[r²SCAN+rVV10] orthorhombic CuCdAl3Sb2Te3 (space group Imm2, No. 44): total magnetic moment per formula unit = 0.00 μB
[DFT (r2SCAN)] trigonal Ta8Au2C7 (space group P-3m1, No. 164): magnetic moment per formula unit = 0.00 μB
[DFT (PBE)] YCr3FeC (space group P6/mmm) (remark: another spin order may be lower): total magnetic moment per formula unit = 2.35 μB
[r²SCAN+U+rVV10] orthorhombic Rb2CuMnCl6 (space group Cmcm, No. 63): magnetic moment per formula unit = 4.0 μB
[PBE+U] La2NiO4 (space group Fmmm) (remark: doubtful: the cell isn't fully relaxed; another spin order may be lower): magnetic moment per formula unit = 0.92 μB
[DFT (r2SCAN)] cubic Zr3Ta3N (space group Fd-3m, No. 227): magnetic moment = 0.00 μB per formula unit
[hybrid DFT (HSE06)] cubic cobalt aluminate (CoAl2O4) (space group Fd-3m, No. 227): total spin moment = 0.00 μB/formula unit
[r²SCANh] tetragonal Sr6PbFe4O10Br4Cl2 (space group P-4m2, No. 115): total spin moment = 0.00 μB per formula unit
[DFT (r2SCAN)] tetragonal TiVSb (space group I4/mmm, No. 139): total spin moment = 0.00 μB per formula unit
[DFT (r2SCAN)] hexagonal WOs (space group P-6m2, No. 187): total spin moment per formula unit = 0.00 μB
[DFT (PBE)] NaNiH3 (space group Pm-3m): total magnetic moment = 0.00 μB/formula unit
[DFT (r2SCAN)] tetragonal Mn2VF6 (space group P4_2/mnm, No. 136): net magnetic moment per formula unit = 0.00 μB
[DFT (PBEsol)] NaLaMnH7 (space group P-421m): net moment = 0.00 μB/formula unit
[DFT (r2SCAN)] trigonal Y3O2 (space group P-3m1, No. 164): magnetic moment per formula unit = 0.00 μB
[DFT (r2SCAN)] tetragonal Ga5Te8 (space group P-42m, No. 111): magnetic moment = 0.00 μB/formula unit
[HSE03] Ni2Ge3O8 (space group C2/m) (remark: other calculations of this phase find no net moment): total spin moment = 4.00 μB per formula unit
[DFT (r2SCAN)] monoclinic Li2Cd3SiAs4 (space group C2, No. 5): net moment = 0.00 μB/formula unit
[DFT (r2SCAN)] Mn3AlB4 (space group Pmmm): net magnetic moment = 0.00 μB per formula unit
[DFT (r2SCAN)] hexagonal V2CN (space group P6_3/mmc, No. 194): magnetic moment per formula unit = 0.00 μB
[DFT (r2SCAN)] As2Se5 (space group Fdd2): total magnetic moment per formula unit = 0.00 μB
[DFT (r2SCAN)] tetragonal Lu7Y2Pd6Cu (space group P4/mmm, No. 123): net magnetic moment per formula unit = 0.00 μB
[DFT (r2SCAN)] cubic MgRh6Ir (space group Fm-3m, No. 225): magnetic moment = 0.00 μB per formula unit
[HSEsol] monoclinic Hg2Au11In11Se24 (space group P2, No. 3): magnetic moment = 0.00 μB/formula unit
[vdW-DF3-opt2] GeS (space group Pca21): magnetic moment = 0.00 μB/formula unit
[hybrid DFT (HSE06)] tetragonal HfV2O6 (space group P4_2/mnm, No. 136): net moment per formula unit = 2.00 μB
[r²SCAN+U] triclinic AgCrVO4 (space group P-1, No. 2) (remark: the magnetic order is undecided): total magnetic moment = 4.00 μB/formula unit
[optB86b-vdW] monoclinic MnGeTe4 (space group C2/m, No. 12) (remark: another spin order may be lower): net moment = 2.33 μB/formula unit
[rev-vdW-DF2] orthorhombic zinc sulfide (ZnS) (space group Cmcm, No. 63): total magnetic moment per formula unit = 0.00 μB
[DFT (r2SCAN)] monoclinic W2Fe3Ir4 (space group C2/m, No. 12): total spin moment per formula unit = 8.29 μB
[DFT (r2SCAN)] CsTiNbO5 (space group C2/m): net magnetic moment = 0.00 μB/formula unit
[r²SCAN+rVV10] orthorhombic vanadium pentoxide (V2O5) (space group Pnma, No. 62): magnetic moment per formula unit = 0.00 μB
[r²SCAN+rVV10] Na3As-type rubidium antimonide: total magnetic moment = 0.00 μB/formula unit